Simulation summary

body-centered cubic titanium by EAM (force field) -> unit cell volume 35.67 Å³, number of atoms in the cell 2
ReB2-type ruthenium diboride [No. 194] by r²SCAN -> unit cell volume (Z = 2) 53.32 Å³
Sc<sub>5</sub>Al<sub>2</sub>P<sub>7</sub> [No. 12] by r²SCAN -> unit cell volume 509.2 Å³, number of atoms in the cell 28, volume per atom 18.19 Å³
Mg<sub>9</sub>HgAl<sub>4</sub>Se<sub>16</sub> [No. 164] by r²SCAN -> unit cell volume 678.0 Å³, number of atoms in the cell 30
La<sub>2</sub>Ni<sub>4</sub>P<sub>3</sub> [No. 119] by GGA-PBEsol -> unit cell volume 285.7 Å³, number of atoms in the cell 18
VNi<sub>4</sub>Ir [No. 12] by r²SCAN -> unit cell volume 137.4 Å³, number of formula units Z 2
Pt<sub>3</sub>Sb<sub>2</sub> [No. 164] by r²SCAN -> unit cell volume 100.0 Å³, number of formula units Z 1, volume per atom 20.00 Å³
AlB<sub>3</sub>As<sub>4</sub> [No. 160] by HSE -> unit cell volume (hexagonal axes, Z = 3) 377.2 Å³
Sr<sub>2</sub>MgMnO<sub>5</sub> [No. 38] by r2SCAN+U -> unit cell volume 500.0 Å³, number of formula units Z 4, volume per atom 13.89 Å³
CdGa4Sb4Te [R3m] by PET-OMat-S+D3(BJ) (machine-learned potential) -> unit cell volume (hexagonal axes, 30 atoms) 896.8 Å³
Na<sub>2</sub>AlBZrO<sub>6</sub> [No. 160] by GGA-PBEsol -> unit cell volume (hexagonal axes, Z = 3) 421.3 Å³
Lu3Cu3SeS5 [P31m] by r2SCAN+D4 -> unit cell volume (12 atoms) 235.9 Å³
InGa<sub>3</sub>P<sub>2</sub>Sb<sub>2</sub> [No. 5] by GGA-PBEsol -> unit cell volume 403.5 Å³, number of formula units Z 2
KCdBi [No. 129] by OFR2 -> unit cell volume 195.6 Å³, number of formula units Z 2, volume per atom 32.59 Å³
TaVNbRu [No. 74] by HSE -> unit cell volume (16 atoms) 246.7 Å³
C<sub>18</sub>H<sub>12</sub>N<sub>4</sub> [No. 2] by rVV10 -> unit cell volume 357.6 Å³, number of formula units Z 1, volume per atom 10.52 Å³
B2 MgAu [No. 221] by SevenNet-l3i5 (machine-learned potential) -> unit cell volume 36.21 Å³, number of atoms in the cell 2
In<sub>3</sub>GaP<sub>3</sub>As [No. 38] by DFT-LDA -> unit cell volume (16 atoms) 387.2 Å³, volume per atom 24.20 Å³
Fe<sub>2</sub>WSi [No. 123] by r²SCAN -> unit cell volume 49.32 Å³, number of atoms in the cell 4
Zr3Cd [Pm-3m] by MS2 -> unit cell volume 86.88 Å³, number of formula units Z 1
Zn<sub>2</sub>Sn<sub>2</sub>Se<sub>3</sub>Te<sub>3</sub> [No. 8] by PBE+D3(BJ) -> unit cell volume (20 atoms) 565.9 Å³, volume per atom 28.30 Å³
GdB<sub>9</sub> [No. 221] by r²SCAN -> unit cell volume (10 atoms) 91.50 Å³
wurtzite cadmium selenide by r2SCAN+rVV10 -> unit cell volume (Z = 2) 113.7 Å³
Fe<sub>6</sub>CoPt<sub>2</sub>Ni [No. 99] by SevenNet-0 (machine-learned potential) -> unit cell volume (Z = 1) 124.9 Å³